Calculations on Sn2NbTe2 in I4/mmm with PBEsol+DMFT yield a linear specific heat coefficient γ of 7.995 mJ/(mol K²).
Calculations on Re5Fe in Cmmm (at the lattice parameters of Mn5Fe) with PBEsol+DMFT yield a linear specific heat coefficient γ of 15.924 mJ/(mol K²).
Calculations on Cs2Au2Si in C2/c with r2SCAN meta-GGA yield a convex hull distance ΔE_hull of 158 meV atom⁻¹, a cohesive energy (E_coh) of 2.77 eV atom⁻¹, a DOS at the Fermi level of 0.30 per eV per atom, a γ_band of 3.50 mJ/(mol K²), a D_calc of 6.57 g/cm^3 and a formation energy with SOC of -0.197 eV atom⁻¹.
With r2SCAN meta-GGA, we obtain for Ti3Cu4Sn4 in Immm a convex hull distance ΔE_hull of 135 meV atom⁻¹, a cohesive energy (E_coh) of 3.95 eV atom⁻¹, a DOS at the Fermi level of 0.37 per eV per atom, a γ_band of 9.7 mJ/(mol K²), a D_calc of 7.50 g/cm^3 and a formation energy with SOC of -0.070 eV atom⁻¹.